Simulation summary

La2O2I in P4/nmm
functional: r2SCAN+rVV10
volume of the unit cell (Z = 2): 263.3 Å³
volume per atom: 26.33 Å³

NiIn2 in I4/mcm
functional: r²SCAN
volume of the unit cell: 222.1 Å³
number of formula units Z: 4